DFT results

Task: estimate the r2SCAN shifted to the HSE06 gap with spin–orbit coupling result for orthorhombic intermetallic Ba₂SrBi₂ (Cmc2₁, #36).
Answer: n∞ 3.03, optical dielectric constant 9.18, n(589 nm) 3.76, birefringence Δn at long wavelengths 0.018, Δn at 589 nm 0.444 and threshold energy for direct absorption of 1 per micrometer 1.09 eV

Q: What does r2SCAN+rVV10 with HSE06 band edges give for rhombohedral RbSmO₂ (101̄4) covered by cubic LaAlO₃ (110) (remark: 4f levels left out)?
A: The VBM of the film relative to the substrate is -0.55 eV and the CBM of the film relative to the substrate is -0.57 eV.

Q: What does r2SCAN+U give for monoclinic manganese(II) arsenate (Mn₃(AsO₄)₂) (P2₁/c, #14)?
A: The average electron effective mass is 0.41 m_e.

Q: What does DFT-r2SCAN give for monoclinic strontium calcium aluminum phosphide (Sr₂CaAl₂P₄) (C2/m, #12)?
A: The ΔEf is -1.1 eV per atom.

Q: What does DFT-r2SCAN give for YCoSn2 (Cmcm)?
A: The volume per atom is 21 Å3/atom.

Q: What does HISS give for tetragonal lanthanum ruthenium silicide (LaRuSi) (P4/nmm, #129)?
A: The calculated VBM–CBM gap is 0.0 eV.

Q: What does r2SCAN+U give for triclinic strontium manganese molybdenum oxide (Sr₂MnMoO₆) (P1, #1)?
A: The effective mass of electrons in the [11̄0] direction is 0.82 m_e and the effective mass mn* for electrons 2° away from [111̄] is 5.4 m_e.

Task: estimate the r2SCAN+SOC result for Sb_{Si} in tetragonal zirconium nickel silicide (ZrNi₂Si₂) (I4/mmm, #139) (1 out of 10).
Answer: density of states within about 0.4 eV of the Fermi energy 0.544 states/eV per atom

Q: What does DFT-r2SCAN give for orthorhombic Cu₃TaTe₂S₂ (Cmm2, #35)?
A: The maximum longitudinal piezoelectric stress coefficient is 0.19 C/m2, the maximum longitudinal piezoelectric coefficient d33* is 3.9 pC/N, the max. shear d coefficient is 7.5 pC/N, the unsigned hydrostatic piezo coefficient dh is 2.1 pC/N, the maximum longitudinal g coefficient is 59.2 mV m/N and the highest thickness coupling coefficient k_t² is 0.9 %.

Q: What does DFT-HSE06 give for monoclinic intermetallic PdAu₂ (C2/m, #12)?
A: The calculated VBM–CBM gap is 0.0 eV.

Task: estimate the r2SCAN+U result for monoclinic NaMn(AsO₄)(CO₃) (P2₁, #4).
Answer: Vzz at the Na nucleus -1.34 ×10²¹ V/m², electric field gradient asymmetry η at the sodium nucleus 0.97, size of the Na NMR quadrupolar coupling CQ 3.36 MHz, position of the highest-frequency peak in the sodium NQR spectrum 1.92 MHz, Vzz at the Mn nucleus 0.42 ×10²¹ V/m² and electric field gradient asymmetry η at the manganese nucleus 0.78

Task: estimate the DFT-HSE06 result for trigonal ordered Sn₀.₅Ge₀.₂₅Si₀.₂₅ (P3m1, #156) ((112̄0) in-plane biaxial strain of +0.75%).
Answer: density of states within about 0.2 eV of the Fermi energy 0.136 states/eV per atom